Calculated properties

[DFT-r2SCAN] NdZn2 (space group Imma) (remark: 4f moments left out): total spin moment = 0.00 μB/formula unit